First-principles data

hybrid DFT (HSE06) run on alpha-Al2O3 (R-3c), F on O's site next to interstitial H (remark: shallow levels aren't counted) finished: minimum stable charge = -2 e
hybrid DFT (HSE06) run on periclase (magnesia), boron atom occupying a magnesium lattice site (B(Mg)) (remark: some electrons of B_Mg(-2) may be the host's own; shallow levels aren't counted) finished: minimum stable charge = -2 e